{"compound": "BrPSi", "space_group": "Ima2", "method": "PBE+D3(BJ)", "volume of the conventional unit cell (Z = 4) [Å³]": 316.0}
{"compound": "MgCd3Hg2Te6", "space_group": "P3m1", "method": "N12", "unit cell volume (12 atoms) [Å³]": 415.9}
{"compound": "C9Sc2Ta7Zr2", "space_group": "P-1", "method": "r²SCAN", "volume of the unit cell [Å³]": 254.4, "number of atoms in the cell": 20, "volume per atom [Å³]": 12.72}
{"compound": "F4LiTm", "space_group": "P4/nbm", "method": "r²SCAN", "unit cell volume [Å³]": 134.8, "number of formula units Z": 2, "volume per atom [Å³]": 11.23}
{"compound": "AlBeNi2", "space_group": "P4/mmm", "method": "r²SCAN", "conventional cell volume (Z = 1) [Å³]": 41.04, "volume per atom [Å³]": 10.26}
{"compound": "Rb2W3O9(TeO3)", "space_group": "P31c", "method": "r²SCAN", "volume of the unit cell (36 atoms) [Å³]": 566.3}
{"compound": "H8NpY3", "space_group": "Pm-3m", "method": "HSE", "remark": "not the ground state; doubtful: the cells may be in different spin or electronic states, so their differences needn't come from the stated change", "cell volume [Å³]": 139.7, "number of formula units Z": 1}
{"compound": "Br4GeMn", "space_group": "C2/m", "method": "r2SCAN+U+rVV10", "unit cell volume [Å³]": 337.2, "number of atoms in the cell": 12}
{"compound": "HfSe4Sn", "space_group": "C2/m", "method": "PET-MAD-S 1.6+D3(BJ) (machine-learned potential)", "unit-cell volume (Z = 4) [Å³]": 619.3}
{"compound": "CoNiCu", "space_group": "I4mm", "method": "SCAN", "cell volume V [Å³]": 64.43, "number of atoms in the cell": 6, "volume per atom [Å³]": 10.74}
{"compound": "CoPdSi2", "space_group": "P21", "method": "PET-MAD-S 1.6 (machine-learned potential)", "unit-cell volume [Å³]": 98.08, "number of formula units Z": 2}
{"compound": "AgBr6K2Y", "space_group": "Fm-3m", "method": "r²SCAN", "unit cell volume (Z = 4) [Å³]": 1387}